Computed values

NbVB<sub>6</sub> (space group Cm) by TPSS (remark: doubtful: it includes the strain energy of another functional's geometry) → formation enthalpy -0.43 eV per atom
Y5SiTe5 (space group C2/m) by r2SCAN+rVV10 → imaginary dielectric function ε<sub>2</sub> (interband only) at 0.5 eV 2.0, imaginary dielectric function ε<sub>2</sub> (interband only) at 0.75 eV 1.3, imaginary dielectric function ε<sub>2</sub> (interband only) at 1 eV 1.7, imaginary dielectric function ε<sub>2</sub> (interband only) at 1.25 eV 2.3, imaginary dielectric function ε<sub>2</sub> (interband only) at 1.5 eV 5.2, imaginary dielectric function ε<sub>2</sub> (interband only) at 2 eV 5.2
wurtzite GaP, Ga vacancy by r2SCAN with HSE06 band edges (remark: further charges may be stable) → transition level ε(+1/-2) measured from the VBM 0.76 eV, transition level ε(+1/-2) measured down from the CBM 1.40 eV, transition level ε(-2/-3) measured from the VBM 1.21 eV, transition level ε(-2/-3) measured down from the CBM 0.95 eV
Sc<sub>4</sub>P<sub>3</sub>Te (space group P6<sub>3</sub>/mmc) by r2SCAN → unscreened free-electron (Drude) plasma energy 2.69 eV, minimum Drude plasma frequency over polarization directions 0.37 eV, lowest bulk plasmon energy 17.48 eV, interband absorption onset energy 0.45 eV, solar absorptivity of the opaque material 59 %, visible light transmission (VLT) through a 10 nm film 37 %
Mg<sub>4</sub>ZnSe<sub>5</sub> (space group R3m), vanadium substitutional on Mg, 3a site (0, 0, 0.4), most favorable growth conditions for the defect by r2SCAN+rVV10 with HSE06 band edges → formation energy (charge +3, Fermi level at VBM) -0.30 eV, formation energy (charge +2, Fermi level at VBM) -0.64 eV, formation energy (charge +1, Fermi level at VBM) -0.60 eV, formation energy (charge 0, Fermi level at VBM) 1.22 eV, formation energy (charge -1, Fermi level at VBM) 4.74 eV
Sc<sub>2</sub>HfFe<sub>5</sub>Co (space group R-3m) by r2SCAN → mean atomic volume 14.5 Å³/atom
Hf<sub>2</sub>WC<sub>3</sub> (space group P6<sub>3</sub>/mmc) by r2SCAN → mean atomic volume 11.6 Å³/atom
GaNaTe₂ (space group I4̄2d) by r2SCAN → shear modulus 7.2 GPa, Young's modulus of elasticity 19.5 GPa